First-principles data

- MoTiV (Imma, #74): r2SCAN elastic tensor component C44 59.2 GPa, elastic tensor component C55 43.0 GPa, elastic tensor component C66 48.1 GPa
- Ag2AuSb (I4/mmm): r2SCAN plasma energy 7.16 eV, rms electron group velocity at EF 10.9 ×10⁵ m/s, bulk resistivity × electron mean free path 10.8 ×10⁻¹⁶ Ω m², minimum plasma frequency 6.70 eV, largest principal plasma frequency 7.39 eV, resistivity scaling figure of merit ρλ for the best axis 10.3 ×10⁻¹⁶ Ω m²
- amorphous Hf0.8Mg0.2O1.1N0.47 on GaN: r2SCAN with hybrid band edges (remark: a learned potential made the glass; this method failed a lab check: barrier for electrons) conduction-edge offset (Hf0.8Mg0.2O1.1N0.47 minus GaN) 1.29 eV
- ordered SiSe1.5S0.5 (C2, #5): GLLB-SC effective mass of electrons 0.51 m₀